{"formula": "RhSiTe3", "sg": "R-3", "case": "at 600 K", "xc": "r2SCAN+rVV10", "single-grain lattice thermal conductivity κl (a axis, 100 nm grain) [W/m·K]": 5.8, "κL along b in a single 100 nm grain [W/m·K]": 5.8, "κL along c in a single 100 nm grain [W/m·K]": 0.44}
{"formula": "Cu2HgSnSeS3", "sg": "Cm", "case": "at 300 K", "xc": "DFT (r2SCAN)", "single-grain lattice thermal conductivity κl (a axis, 100 nm grain) [W/m·K]": 1.2, "κL along b in a single 100 nm grain [W/m·K]": 1.2, "κL along c in a single 100 nm grain [W/m·K]": 0.95}